La2Cu3Ge (No. 25) by HSE06 → volume 22 Å³ per atom
Ta2NbAsB2 (No. 38) by LDA (VWN) → electronic DOS in a window of about ±0.2 eV centered on the Fermi energy 0.769 states/eV per atom
MgZn7Se8 (No. 216), magnesium vacancy (V(Mg)) by HSE06 (remark: further charges may be stable) → zero-phonon line (ZPL) for electron capture at q = -1 1.64 eV, structural relaxation energy after a defect of charge -1 captures an electron 0.32 eV, ⟨ħω⟩ (e⁻ capture, initial q = -1) 22 meV, Huang–Rhys factor (lower bound) for electron capture in the -1 charge state 14.8, classical barrier for electron capture by multiphonon emission at a center of charge -1 1.35 eV, luminescence peak if a centre of charge -1 captures an electron radiatively 1.31 eV
NaCrGeS3 (No. 11) by r2SCAN+rVV10 shifted to the HSE06 gap → computed absorption onset relative to the band gap 0.12 eV, optical absorption edge at 10 μm⁻¹ (direct transitions only) 2.30 eV, direct absorption coefficient at 589 nm 4.1 per μm, ideal solar conversion efficiency of a 0.5 micron thick PV cell without phonon-assisted absorption 22.7 %
MgAl2TiO6 (No. 146), magnesium-site scandium (Sc(Mg)), at the defect's most favorable μ limit by r2SCAN with HSE06 band edges (remark: further charges may be stable) → formation energy (charge +1, Fermi level at VBM) -3.52 eV
Nb3Rh2As2 (No. 26) by r2SCAN+rVV10 → net spin moment 0.0 Bohr magnetons per atom
Sr2Sn3O8 (No. 12) by r2SCAN → directionally averaged hole effective mass (harmonic mean) 4.621 m0, max. Γ phonon freq. (computed cell) 619.0 cm-1
CaNb3O6 (No. 71) by r2SCAN → a-axis thermal pressure coefficient at 300 K 2.8 MPa/K, thermal pressure coefficient along the b axis at 300 K 4.8 MPa/K, temperature derivative of thermal pressure in the c direction at 300 K 3.1 MPa/K
NbMoSeTe3 (No. 187) by TASK → electronic DOS in a window of about ±0.4 eV centered on the Fermi energy 0.509 states/eV per atom
MgHF (No. 109) by PBEsol → E_f -1.9 eV atom⁻¹
Ti3Au2Al (No. 123) by r2SCAN → net spin moment 0.1 Bohr magnetons per atom
RbSb2Br7 (P-1) by r2SCAN+rVV10 → energy above the convex hull 0.0 meV per atom, atomisation energy per atom 2.64 eV atom⁻¹, mass density 4.30 g/cm³, formation enthalpy with spin-orbit coupling -0.948 eV atom⁻¹
Ca2GeSiN4 (No. 82), silicon vacancy (V(Si)) by r2SCAN with HSE06 band edges → (4+/3+) CTL above the VBM 0.74 eV, (4+/3+) CTL below the CBM 4.27 eV, (3+/2+) CTL above the VBM 0.96 eV, (3+/2+) CTL below the CBM 4.05 eV, (2+/+) CTL above the VBM 1.95 eV, (2+/+) CTL below the CBM 3.06 eV
LaMn4S8 (No. 166) by r2SCAN → mass density 3.51 g/cm³
Cr3Rh3S8 (No. 2) by PBEsol+DMFT at 600 K with a fixed double counting → relative DMFT spectral weight of the magnetic ions at the poorer gap edge (taken as 0 for no gap or a gap set by a wide band) 0.00 %, site-averaged persistent magnetic moment μ_Cr in DMFT 3.20 Bohr magnetons
Y6NiRh5 (No. 65) by r2SCAN → σ_abs/V for a small spherical nanoparticle in water at λ = 400–700 nm 23 μm²/μm³, σ_abs/V for a small spherical nanoparticle in water at λ = 700–1350 nm 6.2 μm²/μm³
MgHgSeTe (No. 156) by HSE06 → computed band gap 0.5 eV
Sc2Ru3Ga (No. 166) by r2SCAN → net spin moment 0.3 Bohr magnetons per atom
Re3MoS4Te4 (No. 160) by MACE-MPA-0 (machine-learned potential) → bulk modulus K 90 GPa
SbAsP2 (R3m) by r2SCAN+rVV10 → N(EF) including spin-orbit coupling 0.14 per eV per atom
Bi3NbO7 (No. 20), n-type carriers by HSE06+SOC → Seebeck coefficient at 300 K and a carrier concentration of 1e+18 cm⁻³ -472 μV K⁻¹, Seebeck coefficient at 300 K and a carrier concentration of 1e+19 cm⁻³ -282 μV K⁻¹, Seebeck coefficient at 300 K and a carrier concentration of 1e+20 cm⁻³ -145 μV K⁻¹, Seebeck coefficient at 300 K and a carrier concentration of 1e+21 cm⁻³ -70 μV K⁻¹
BaAgIn5 (No. 123) by r2SCAN → shortest Ag–In distance 2.92 Å, NN In–In separation 3.06 Å, shortest Ba–In distance 3.46 Å
CaY5Au6 (No. 65) by r2SCAN → reflection dip wavelength λ_dip 450 nm, R_min at the reflectivity dip 28 %
Na2InPuI6 (R3) by r2SCAN+U → energy above the convex hull 23 meV per atom, mass density 4.57 g/cm³